Compound  Space group  Case  Theory  Calculated band gap [eV]
RbAgO₂  C2/c  -  vdW-DF-C09  1.3
TlVBr₂F  P4/mmm  -  HSE06  2.1
K₄Mn₂O₇  C2/m  -  HSE06  3.1
HgCdSeTe  P4̄m2  using the HgZnSeTe cell parameters  WC  0.0
Ca₃Fe₄P₄  I4̄3m  -  r2SCAN  0.5
Ti3GeO8  C222  -  r2SCAN  2.8
NiCo2  Fd-3m  -  BEEF-vdW  0.0
Ti₆O  P3̄1m  uniaxial strain ∥ [0001]: +2%, transverse dimensions constant  HSE06  0.0